First-principles data

La6Co2N (C2/m), (110) surface, 3.7 Å film by PBEsol+DMFT => electronic specific heat coefficient C_el/T 23.013 mJ/(mol K²)
NaLa2RuO6 (P21/c) by r2SCAN => heat capacity at 50 K and constant volume 37 J/(mol K), heat capacity at 100 K and constant volume 91 J/(mol K), heat capacity at 200 K and constant volume 166 J/(mol K), heat capacity at 298 K and constant volume 202 J/(mol K), heat capacity at 600 K and constant volume 235 J/(mol K), heat capacity at 1000 K and constant volume 244 J/(mol K)
BiCu₂O₃ (P2₁/c) by r2SCAN => energy above the hull (EAH) 104 meV per atom, E_coh per atom 3.93 eV/atom, density of states at the Fermi energy 0.23 per eV per atom, unrenormalised electronic heat capacity coefficient 3.24 mJ/(mol K²), ρ_calc 7.80 g/cc, E_form (SOC) -0.755 eV/atom
CaY₂Rh₃ (P4/mmm) by r2SCAN => energy above the hull (EAH) 5 meV per atom, E_coh per atom 5.16 eV/atom, density of states at the Fermi energy 0.39 per eV per atom, unrenormalised electronic heat capacity coefficient 5.52 mJ/(mol K²), ρ_calc 7.32 g/cc
C49 titanium disilicide by r2SCAN => λ 0.20, relative contribution of the three lowest phonon branches to λ 21 %, superconducting critical temperature T_c 0.00 K, T_c (anisotropic) 0.00 K, γ (with electron-phonon mass enhancement) 2.1 mJ/(K² mol of formula units), electronic density of states N(E_F) for both spin directions 0.25 per eV per atom; vs measured: TiSi2 (face-centred orthorhombic, Fddd): Sommerfeld coefficient 3.36 mJ/(mol K²) (single crystal, low-temperature heat capacity)
GaAl₂P₃ (C222) by r2SCAN => minimum optical phonon frequency ω_min at the Γ point (imaginary modes negative) 114.9 cm-1, isotropically averaged linear thermal expansion coefficient (TEC) at 300 K 3.849 ppm/°C, Grüneisen parameter at 300 K 0.614, constant-pressure heat capacity at 300 K 125.34 J/(mol K), absolute entropy at 298.15 K 131.16 J/(mol K)
La₃Ag₉Al₂ (Immm) by r2SCAN => energy above the hull (EAH) 68 meV per atom, E_coh per atom 3.44 eV/atom, density of states at the Fermi energy 0.55 per eV per atom, unrenormalised electronic heat capacity coefficient 18.1 mJ/(mol K²), ρ_calc 7.84 g/cc
cadmium selenite (CdSeO3) (Pnma) by r2SCAN => vibrational entropy at 50 K 11.5 J/(mol K), vibrational entropy at 100 K 37.5 J/(mol K), vibrational entropy at 200 K 83.5 J/(mol K), vibrational entropy at 298 K 120.0 J/(mol K), vibrational entropy at 600 K 195.5 J/(mol K), vibrational entropy at 1000 K 256.5 J/(mol K); vs measured: CdSeO3 (phase not stated): standard entropy 34 cal/(mol K) (298 K)